{"compound": "NH4BC4N4", "space_group": "I4_1/a", "method": "r2SCAN+rVV10", "energy above hull [meV/atom]": 377, "cohesive energy [eV/atom]": 5.02, "density [g/cm³]": 1.27, "experiment": "density = 1.177 g/cm³ (tetragonal, calculated from X-ray cell)"}
{"compound": "potassium gold oxide K3AuO3", "space_group": "P2_1/c", "method": "DFT (r2SCAN)", "energy above hull [meV/atom]": 0.0, "cohesive energy [eV/atom]": 3.23, "density [g/cm³]": 4.68, "formation energy with spin-orbit coupling [eV/atom]": -1.175}
{"compound": "silver tantalum fluoride Ag3TaF8", "space_group": "C2/c", "method": "DFT (r2SCAN)", "energy above hull [meV/atom]": 0.0, "cohesive energy [eV/atom]": 4.35, "density [g/cm³]": 6.64, "formation energy with spin-orbit coupling [eV/atom]": -2.378}
{"compound": "Tl2CaGeCl6", "space_group": "R-3", "method": "r2SCAN+rVV10", "energy above hull [meV/atom]": 53, "cohesive energy [eV/atom]": 3.48, "density [g/cm³]": 4.33, "formation energy with spin-orbit coupling [eV/atom]": -1.554}
{"compound": "sodium strontium chloride NaSr3Cl7", "space_group": "Cmcm", "method": "r2SCAN+rVV10", "energy above hull [meV/atom]": 63, "cohesive energy [eV/atom]": 4.19, "density [g/cm³]": 2.80}
{"compound": "C10H5Ag2N3O4", "space_group": "Cc", "method": "r2SCAN+rVV10", "energy above hull [meV/atom]": 222, "cohesive energy [eV/atom]": 5.31, "density [g/cm³]": 2.90}
{"compound": "NaCaMgCrSi4O12", "space_group": "C2", "method": "r2SCAN+U", "energy above hull [meV/atom]": 0.0, "density [g/cm³]": 3.43}
{"compound": "mercury zinc indium chloride HgZn2In2Cl6", "space_group": "P-1", "method": "r2SCAN+rVV10", "energy above hull [meV/atom]": 40, "cohesive energy [eV/atom]": 2.68, "density [g/cm³]": 4.39, "formation energy with spin-orbit coupling [eV/atom]": -1.097}
{"compound": "sodium strontium uranium oxide Na3Sr2UO6", "space_group": "C2/m", "method": "r2SCAN+U", "energy above hull [meV/atom]": 0.0, "density [g/cm³]": 5.23}
{"compound": "C8H12CuN6O4", "space_group": "P-1", "method": "r2SCAN+rVV10", "energy above hull [meV/atom]": 384, "cohesive energy [eV/atom]": 4.46, "density [g/cm³]": 1.81}
{"compound": "CrSb2F12", "space_group": "P-1", "method": "r2SCAN+U+rVV10", "energy above hull [meV/atom]": 80, "density [g/cm³]": 4.41, "formation energy with spin-orbit coupling [eV/atom]": -2.518}
{"compound": "AgAl3As2Te2", "space_group": "P-4m2", "method": "r2SCAN+rVV10", "energy above hull [meV/atom]": 32, "cohesive energy [eV/atom]": 3.66, "density [g/cm³]": 4.69, "formation energy with spin-orbit coupling [eV/atom]": -0.466}
{"compound": "cesium rubidium cobalt chloride CsRbCoCl4", "space_group": "P2_1/m", "method": "r2SCAN+U+rVV10", "energy above hull [meV/atom]": 8, "density [g/cm³]": 3.25}
{"compound": "cesium thallium chloride Cs2TlCl3", "space_group": "R-3c", "method": "r2SCAN+rVV10", "energy above hull [meV/atom]": 70, "cohesive energy [eV/atom]": 3.20, "density [g/cm³]": 4.24, "formation energy with spin-orbit coupling [eV/atom]": -1.866}
{"compound": "silver magnesium fluoride Ag2MgF4", "space_group": "Cmmm", "method": "DFT (r2SCAN)", "energy above hull [meV/atom]": 41, "cohesive energy [eV/atom]": 3.84, "density [g/cm³]": 5.75}
{"compound": "lithium mercury tin fluoride Li2HgSnF8", "space_group": "Cmmm", "method": "DFT (r2SCAN)", "energy above hull [meV/atom]": 55, "cohesive energy [eV/atom]": 3.75, "density [g/cm³]": 5.26, "formation energy with spin-orbit coupling [eV/atom]": -2.585}